First-principles data

Q: What does r2SCAN meta-GGA give for vanadium phosphide (VP$_{2}$) (space group I4/mcm)?
A: The Neel temperature is 719 K, the mean-field transition temperature T$_{MF}$ is 943 K, the magnon band width is 763 meV and the maximum spin-wave velocity is 140 km s⁻¹.

Q: What does r²SCAN+rVV10 give for CeP$_{2}$S$_{6}$ (space group P4$_{2}$/m)?
A: The electric field gradient V$_{zz}$ at Ce is 8.38 ×10²¹ V/m², the η$_{Q}$(Ce) is 0.00, the electric field gradient V$_{zz}$ at P is 1.08 ×10²¹ V/m² and the η$_{Q}$(P) is 0.03.

Task: estimate the r2SCAN meta-GGA result for CaLaZn$_{4}$ intermetallic (space group F$\bar{4}$3m).
Answer: d$_{NN}$(Zn–Zn) 2.77 Å, closest La–Zn contact distance 3.26 Å and closest Ca–Zn contact distance 3.27 Å

Task: estimate the r2SCAN meta-GGA result for Sr$_{3}$Ag$_{3}$Ga intermetallic (space group C2/m).
Answer: density of electronic states at ε$_{F}$ 0.64 per eV per atom

Q: What does r2SCAN meta-GGA give for yttrium rhodium silicide (Y$_{2}$Rh$_{2}$Si$_{3}$) (space group Cmcm)?
A: The elastic stiffness C11 is 194 GPa, the elastic stiffness C12 is 96.4 GPa, the elastic stiffness C13 is 96.4 GPa, the elastic stiffness C22 is 270 GPa, the elastic stiffness C23 is 76.8 GPa and the elastic stiffness C33 is 240 GPa.

Q: What does r²SCAN+rVV10 give for Ag$_{4}$BrI$_{3}$ (space group I$\bar{4}$2m)?
A: The bulk modulus B is 33 GPa.

Q: What does r²SCAN with spin–orbit coupling give for CB electrons in Al$_{2}$As$_{2}$Ga$_{2}$O$_{9}$ (space group Pbam)?
A: The (PF/τ)_max (300 K) is 4.1 ×10¹⁰ W/(m K² s), the (PF/τ)_max (600 K) is 11 ×10¹⁰ W/(m K² s) and the (PF/τ)_max (900 K) is 19 ×10¹⁰ W/(m K² s).

Experiment gives AgI (wurtzite, P63mc) a band gap of 2.8 eV (300 K).
Q: What does HSE06 hybrid DFT give for tetragonal AgI (space group P4/nmm)?
A: The calculated band-gap energy is 2.38 eV.

Task: estimate the r²SCAN+rVV10 with HSE06 band edges result for the point defect Li$_{\mathrm{Sn}}$ in alpha-OSn (space group P4/nmm) (under the most favorable growth conditions for the defect).
Answer: defect formation energy of the 0 charge state for E$_{F}$ at the valence band edge 0.48 eV and defect formation energy of the -1 charge state for E$_{F}$ at the valence band edge 0.59 eV

Task: estimate the r2SCAN meta-GGA result for a (110) slab of Nb$_{3}$Ga$_{2}$ intermetallic (space group P4/mbm) (half a layer of Nb$_{2}$Ga$_{2}$ termination above Ga).
Answer: Nb surface-atom displacement along the outward normal, referenced to the slab center -0.41 Å and Ga surface-atom displacement along the outward normal, referenced to the slab center -0.10 Å

Q: What does r2SCAN meta-GGA give for Mg$_{2}$ZrSn intermetallic (space group P4/mmm)?
A: The λ at the reflectance dip is 410 nm and the minimum reflectance of the dip is 43 %.

Q: What does HSE06 hybrid DFT give for Pb2Cd2SnSe5 (space group P-1) (P-1 order with 50% unlike pairs) (remark: doubtful: it includes the strain energy of another functional's geometry)?
A: The energy relative to the C2/m ordering is -7.416 meV per atom.